Simulation summary

DFT (PBEsol) gives MnCr7 (I4/mmm) (remark: doubtful) a lowest q = 0 optical phonon frequency ν_opt (minus sign if imaginary) of 183.4 cm-1.

r2SCAN meta-GGA predicts that monoclinic Ni2Cu8Au (C2/m) has an imaginary dielectric function ε2 (interband only) at 0.5 eV of 57, an imaginary dielectric function ε2 (interband only) at 0.75 eV of 38, an imaginary dielectric function ε2 (interband only) at 1 eV of 32, an imaginary dielectric function ε2 (interband only) at 1.25 eV of 26, an imaginary dielectric function ε2 (interband only) at 1.5 eV of 21 and an imaginary dielectric function ε2 (interband only) at 2 eV of 15.

r2SCAN with spin–orbit coupling predicts that orthorhombic LuY7O12 (I2_12_12_1) has a valence-band spin-splitting energy of 29 meV and a CB spin splitting of 0.00 meV.

r2SCAN+U predicts that trigonal Ag2FeInO4 (P-3m1) has a maximum sphere-projected spin moment of 4.03 Bohr magnetons.

r2SCAN meta-GGA gives the Sb 3d core level of hexagonal SrPtSb (P-6m2) (reference: antimony, in space group 166) a XPS binding energy referenced to EF of 527.25 eV, a core-level ΔEb of -0.95 eV, an initial-state BE shift of -1.03 eV and a final-state contribution to the CLS of 0.08 eV.

r2SCAN meta-GGA predicts that KCuNpS3 (Cmcm) has a mh* along a of 2.1 mₑ, a hole effective mass along c of 2.2 mₑ and a m*h,b of 12 mₑ.

r2SCAN meta-GGA gives tetragonal ZnGaAl2 (P4/mmm) a L* (CIELAB colour) of 95, an a* (CIELAB colour) of -1, a b* value of -1 and a chroma C* of 2.

r2SCAN with spin–orbit coupling gives C14H18Cl2N2Pd (P-1) a valence-band spin-splitting energy of 0.00 meV, a k-linear spin-splitting coefficient of the valence band of 0.00 eV Å, a CB spin splitting of 0.00 meV and a conduction-band spin-splitting coefficient α of 0.00 eV Å.

r2SCAN+rVV10 predicts that monoclinic Cu(HSeO3)2·2H2O (P2_1/c) has an energy above hull (E_hull) of 0.0 meV per atom, an atomisation energy per atom of 3.68 eV per atom and a calculated density of 3.46 g/cm3.

r2SCAN shifted to the HSE06 gap predicts that monoclinic Zn2Ge2As3P (C2) has a static refractive index n(0) of 3.38, an electronic contribution to the dielectric constant of 11.4, a real part of the complex refractive index at 589 nm of 4.16, a Δn (long-wavelength limit) of 0.042, a 589 nm birefringence of 0.131 and a threshold energy for direct absorption of 1 per micrometer of 1.47 eV.

r2SCAN with HSE06 band edges gives H vacancy in NaCa2Si3O8(OH) (P-1) (in the growth that favours it most) a formation energy with the Fermi level at midgap of 0.07 eV.

r2SCAN meta-GGA predicts that tetragonal EuRu2Ge2(103) surface (I4/mmm) (top layer Ru, then Ge) has an electron work function of 4.06 eV.

r2SCAN+rVV10 predicts that triclinic (NH4)2K10NaZn6RhF28 (P1) has a net spin moment of 0.00 μB per atom.

r2SCAN meta-GGA gives orthorhombic Sr(OH)I (Pnma) an electric field gradient Vzz at I of -3.11 ×10²¹ V/m², a ηQ(I) of 0.70, an absolute value of eQV_zz/h at the iodine nucleus of 51.8 MHz and a highest ν_NQR(I) of 14.4 MHz.

DFT (PBEsol) gives the (11-20) surface of Li2BaCaP2 (P-3m1) (11.0 Å film) a surface ionization potential (IP) of 3.38 eV.

r2SCAN meta-GGA predicts that rhombohedral Ti4Rh3 (R-3) has a small-sphere absorption in water over the 400–700 nm range of 15 μm²/μm³ and a small-sphere absorption in water over the 700–1350 nm range of 3.6 μm²/μm³.

r2SCAN meta-GGA gives tetragonal V4WFe (P4/mmm) a V 3d PDOS per atom integrated over occupied states of 4.0, a centroid of the occupied V 3d PDOS (EF = 0) of -1.57 eV, a W 5d PDOS per atom integrated over occupied states of 5.1, a centroid of the occupied W 5d PDOS (EF = 0) of -2.29 eV, a Fe 3d PDOS per atom integrated over occupied states of 6.8 and a centroid of the occupied Fe 3d PDOS (EF = 0) of -2.59 eV.

r2SCAN meta-GGA predicts that cubic Laves phase HfCo2 has a calculated density of 12.03 g/cm3, an energy above the convex hull of competing phases of 22 meV per atom, an atomisation energy per atom of 5.55 eV per atom and an electronic density of states at the Fermi level N(EF) of 0.43 per eV per atom.

HSE06 hybrid DFT gives rhombohedral La2Au (R-3m) a density of electronic states g(E) within roughly 0.2 eV on either side of the Fermi level of 1.346 states/eV per atom and a mean Fermi speed of 2.936 10⁵ m/s.

r2SCAN+D4 with the gap of HSE06, with independent particles gives monoclinic Ac2HPO2 (Cm) an extinction coefficient κ of the film at a wavelength of 193 nm of 1.26 and a Re(ñ) of the film at 193 nm of 2.88.

r2SCAN meta-GGA gives tetragonal Sr2Ag3GaAl4 (P-4m2) a heat of formation of -0.29 eV per atom.

HSEsol predicts that pyrochlore La2Hf2O7 has a computed smallest direct band-gap energy Eg,dir of 5.86 eV.

r2SCAN meta-GGA predicts that monoclinic Ti4Fe2Ga5 (P2/m) has a nearest-neighbour bond length d(Ti–Fe) of 2.41 Å, a nearest-neighbour bond length d(Fe–Ga) of 2.51 Å and a nearest-neighbour Ga–Ga distance of 2.63 Å.

r2SCAN+rVV10 gives orthorhombic RbK2GaSb2 (Ibam) a Rb 4p PDOS per atom integrated over occupied states of 6.0, a DOS-weighted average of E − E_VBM over occupied Rb 4p states of -12.42 eV, a K 3p PDOS per atom integrated over occupied states of 6.0, a DOS-weighted average of E − E_VBM over occupied K 3p states of -14.71 eV, a Ga 4s PDOS per atom integrated over occupied states of 1.2 and a DOS-weighted average of E − E_VBM over occupied Ga 4s states of -6.10 eV.

r2SCAN meta-GGA gives orthorhombic BaLaInO4 (Pca2_1) an average electron effective mass of 0.50 mₑ.

r2SCAN meta-GGA gives monoclinic Y3Ag2Si4 (C2/m) a bare intraband plasma frequency ħω_p of 3.37 eV, a minimum unscreened plasma energy over polarizations of 2.66 eV, a lowest plasmon energy of 14.73 eV, a fraction of incident sunlight absorbed by an opaque specimen of 48 %, a visible transmittance T_vis at a film thickness of 10 nm of 27 % and a spectral width of the hyperbolic regime of 0.00 eV.

HSE06 with spin–orbit coupling predicts that orthorhombic BaSrGe (Pnma) has a Seebeck coefficient S of the undoped material at 300 K of -87 uV/K, a Seebeck coefficient S of the undoped material at 600 K of -64 uV/K and a Seebeck coefficient S of the undoped material at 900 K of -83 uV/K.

r2SCAN meta-GGA gives cubic SrScIr4 (F-43m) a mean net atomic charge of Sr from Bader analysis of 1.28 e, a mean net atomic charge of Sc from Bader analysis of 1.70 e and a mean net atomic charge of Ir from Bader analysis of -0.75 e.

r2SCAN+D3(BJ) predicts that monoclinic C4O2Se4 (P2_1/c) has a hole effective mass (harmonic mean over directions) of 3.105 mₑ.

r2SCAN meta-GGA predicts that monoclinic K2HgSeTe (P2_1/m) has an average electron effective mass of 0.21 mₑ.

r2SCAN meta-GGA predicts that rhombohedral perovskite LaCuO3 has a La 5d PDOS per atom integrated over occupied states of 1.1, a DOS-weighted average of E − E_VBM over occupied La 5d states of -3.06 eV, a La 4f PDOS per atom integrated over occupied states of 0.2, a DOS-weighted average of E − E_VBM over occupied La 4f states of -2.23 eV, a Cu 3d PDOS per atom integrated over occupied states of 8.9 and a DOS-weighted average of E − E_VBM over occupied Cu 3d states of -3.67 eV.

r2SCAN meta-GGA predicts that triclinic Ta2Te4O13 (P-1) has an O 2p PDOS per atom integrated over occupied states of 5.0 and a DOS-weighted average of E − E_VBM over occupied O 2p states of -2.85 eV.